{"compound": "InHBr", "space_group": "Immm", "method": "PET-MAD-S 1.6 (machine-learned potential)", "volume of the conventional unit cell [Å³]": 341.3, "number of formula units Z": 4}
{"compound": "Cd2Zn4S5Te", "space_group": "P3", "method": "GGA-PBEsol", "unit-cell volume [Å³]": 267.2, "number of formula units Z": 1, "volume per atom [Å³]": 22.26}
{"compound": "PbGe5", "space_group": "C2/m", "method": "PET-MAD-S 1.6 (machine-learned potential)", "unit cell volume [Å³]": 621.6, "number of formula units Z": 4}
{"compound": "TiZnAl", "space_group": "P-6m2", "method": "LDA", "cell volume [Å³]": 43.89, "number of atoms in the cell": 3, "volume per atom [Å³]": 14.63}
{"compound": "WBO4", "space_group": "Amm2", "method": "r2SCAN+U", "cell volume [Å³]": 232.3, "number of formula units Z": 4, "volume per atom [Å³]": 9.680}
{"compound": "Pd2CuAg", "space_group": "R-3m", "method": "r²SCAN", "conventional cell volume (hexagonal axes, 12 atoms) [Å³]": 176.2}
{"compound": "Sn3Si", "space_group": "P3m1", "method": "RPBE", "unit cell volume [Å³]": 131.8, "number of atoms in the cell": 4}
{"compound": "Na5LiO6", "space_group": "R32", "method": "GGA-PBEsol", "volume of the unit cell (hexagonal axes, 36 atoms) [Å³]": 435.0, "volume per atom [Å³]": 12.08}
{"compound": "In2Al2As3P", "space_group": "Fmm2", "method": "r²SCAN", "unit-cell volume [Å³]": 794.2, "number of formula units Z": 4}
{"compound": "ThAu2Zn2", "space_group": "I4/mmm", "method": "GGA-PBE", "volume of the unit cell [Å³]": 207.1, "number of atoms in the cell": 10}
{"compound": "Sc5PdGe4", "space_group": "P4/mmm", "method": "HSE06", "cell volume V (10 atoms) [Å³]": 186.5, "volume per atom [Å³]": 18.65}
{"compound": "Y5Si3", "space_group": "P63/mcm", "method": "vdW-DF3-opt2", "unit cell volume (Z = 2) [Å³]": 386.9, "volume per atom [Å³]": 24.18}
{"compound": "BaO2 (barium dioxide)", "space_group": "P6_3/mmc", "method": "r²SCAN", "conventional cell volume (Z = 2) [Å³]": 116.8}
{"compound": "ZrPtZn", "space_group": "Cmcm", "method": "r²SCAN", "volume of the unit cell (12 atoms) [Å³]": 208.6}
{"compound": "C18Br2F10N2S2", "space_group": "P2_1/c", "method": "HSE06+D3", "unit cell volume [Å³]": 996.8, "number of formula units Z": 2}
{"compound": "Cs7SrHg4Ge4Te16", "space_group": "P1", "method": "HSEsol", "volume of the conventional unit cell [Å³]": 1146, "number of formula units Z": 1, "volume per atom [Å³]": 35.82}
{"compound": "Ca2PbI6", "space_group": "P-31m", "method": "vdW-DF3-opt2", "cell volume V (9 atoms) [Å³]": 365.8, "volume per atom [Å³]": 40.65}
{"compound": "Ti4TaC5", "space_group": "I4/m", "method": "GGA-PBEsol", "cell volume V [Å³]": 202.8, "number of atoms in the cell": 20, "volume per atom [Å³]": 10.14}
{"compound": "Mg2Si2PSbAs2", "space_group": "C2", "method": "LDA", "unit cell volume [Å³]": 378.5, "number of atoms in the cell": 16}
{"compound": "AgBiS2 (silver bismuth disulfide)", "space_group": "Fd-3m", "method": "r2SCAN+D4", "volume of the unit cell (Z = 16) [Å³]": 1409, "volume per atom [Å³]": 22.02}
{"compound": "ReRh2", "space_group": "Cmcm", "method": "BEEF-vdW", "unit-cell volume [Å³]": 171.5, "number of formula units Z": 4, "volume per atom [Å³]": 14.29}
{"compound": "Sc31HfAg32", "space_group": "Im-3m", "method": "r²SCAN", "cell volume (128 atoms) [Å³]": 2550}
{"compound": "Li2Ce", "space_group": "Fd-3m", "method": "GGA-PBEsol", "unit cell volume (24 atoms) [Å³]": 535.3}
{"compound": "Rb3NaAuICl2", "space_group": "Pm", "method": "PET-OMAD-S (machine-learned potential)", "cell volume [Å³]": 287.6, "number of formula units Z": 1, "volume per atom [Å³]": 35.95}
{"compound": "Ti2Mo2CN3", "space_group": "Imm2", "method": "GGA-PBEsol", "unit cell volume (Z = 2) [Å³]": 157.0, "volume per atom [Å³]": 9.810}
{"compound": "SnGeBi4Se8", "space_group": "Cm", "method": "PBE+D3(BJ)", "cell volume V [Å³]": 763.8, "number of formula units Z": 2}
{"compound": "MgS (magnesium sulphide)", "space_group": "P6_3mc", "method": "LDA", "cell volume V (Z = 8) [Å³]": 358.6}
{"compound": "Cs3Au2Br", "space_group": "P4/mmm", "method": "MACE-MPA-0 (machine-learned potential)", "volume of the unit cell [Å³]": 247.9, "number of formula units Z": 1}
{"compound": "Bi2Se3S", "space_group": "Cm", "method": "rVV10", "cell volume V (24 atoms) [Å³]": 673.0, "volume per atom [Å³]": 28.04}
{"compound": "Ru2Rh4In5Ga", "space_group": "I4mm", "method": "r2SCAN+rVV10", "conventional cell volume [Å³]": 378.5, "number of atoms in the cell": 24, "volume per atom [Å³]": 15.77}
{"compound": "LiLuOF2", "space_group": "P2_1/c", "method": "GGA-PBEsol", "cell volume V (Z = 4) [Å³]": 231.4}
{"compound": "InCl", "space_group": "Cmcm", "method": "rev-vdW-DF2", "cell volume (Z = 4) [Å³]": 236.0}